Simulation summary

| Crystal | Space group | Functional | Highest phonon frequency [cm-1] | Highest longitudinal phonon frequency at gamma [cm-1] | Mean phonon frequency [cm-1] | Debye temperature of the mean phonon frequency [K] | Widest phonon gap [cm-1] | Zero point energy [meV/atom] |
|---|---|---|---|---|---|---|---|---|
| tetragonal La2Zr2O5Se2 | I4/mmm, #139 | DFT-r2SCAN | 944 | 944 | 264 | 506 | 82 | 49.1 |